Computed values

crystal & space group & method & result \\
\hline
Mg₂NiGa₃ & Cmcm, #63 & r²SCAN & energy above the convex hull 32 meV per atom; cohesive energy (E_coh) 3.01 eV/atom; DOS at EF 0.31 per eV per atom; bare Sommerfeld coefficient 4.44 mJ/(mol K²); crystal density 5.53 g/cm³ \\
MgCuGa₅ & P4/mmm, #123 & r²SCAN & energy above the convex hull 86 meV per atom; cohesive energy (E_coh) 2.85 eV/atom; DOS at EF 0.32 per eV per atom; bare Sommerfeld coefficient 5.32 mJ/(mol K²); crystal density 6.07 g/cm³ \\
Ba₂Cu₆As₃ & P6̄2m, #189 & r²SCAN & energy above the convex hull 48 meV per atom; cohesive energy (E_coh) 3.76 eV/atom; DOS at EF 0.16 per eV per atom; bare Sommerfeld coefficient 4.3 mJ/(mol K²); crystal density 6.24 g/cm³ \\
Tl₃Ce₂VSe₆ & C2/m, #12 & r2SCAN+rVV10 & energy above the convex hull 48 meV per atom; cohesive energy (E_coh) 4.34 eV/atom; DOS at EF 1.05 per eV per atom; bare Sommerfeld coefficient 29.6 mJ/(mol K²); crystal density 6.97 g/cm³; formation energy E_f calculated with spin–orbit coupling (SOC) -1.234 eV/atom \\